Calculated properties

Q: What does r²SCAN give for AlFeTi (space group Cmcm)?
A: The ΔH_f is -0.3 eV per atom.

Q: What does PET-OMat (a learned potential that was trained on PBE), at its own relaxed structure and not DFT's give for rutile ZnF2 (space group P42/mnm)?
A: The ΔH_f is -2.3 eV per atom.
Experiment gives it a formation enthalpy of -764.4 kJ/mol (298 K, fluorine bomb calorimetry).